- Co2AlGa (P4/mmm): PBE unit cell volume 47.08 Å³, number of formula units Z 1
- Se3 Sr4 Te1 (Pm-3m, #221): PBE unit cell volume 264.0 Å³, number of formula units Z 1, volume per atom 33.00 Å³
- Bi2MgO4 (C2/m): r2SCAN unit cell volume (Z = 2) 210.3 Å³
- Nb1 Se6 Te2 Zr3 (P3m1, #156): r2SCAN+D3(BJ) cell volume V (Z = 1) 311.2 Å³
- Ga1 Tb3 Te2 (C2/m, #12): r2SCAN+rVV10 cell volume 675.8 Å³, number of atoms in the cell 24, volume per atom 28.16 Å³
- Ag1 Cr1 F6 K2 (Fm-3m, #225): PBE unit cell volume (Z = 4) 649.3 Å³, volume per atom 16.23 Å³
- C3 Ca1 Zr5 (P2/c, #13): r2SCAN volume of the conventional unit cell 1344 Å³, number of atoms in the cell 72
- In6Se3S (Pm): HISS volume of the unit cell 264.5 Å³, number of formula units Z 1
- Cl1 Cr1 Se1 (P3m1, #156): r2SCAN+rVV10 cell volume 64.35 Å³, number of formula units Z 1
- HfS (I41md): HSE06 cell volume 136.1 Å³, number of atoms in the cell 8
- Pt1 S4 Se2 Sn2 (C2/m, #12): rVV10 unit cell volume (Z = 2) 420.3 Å³
- Ca1 Co1 La1 Rh1 (Amm2, #38): MACE-MPA-0 (machine-learned potential) (remark: doubtful: it relaxed to a cell whose proportions differ from the given one's by over 8%) unit-cell volume 189.4 Å³, number of atoms in the cell 8, volume per atom 23.67 Å³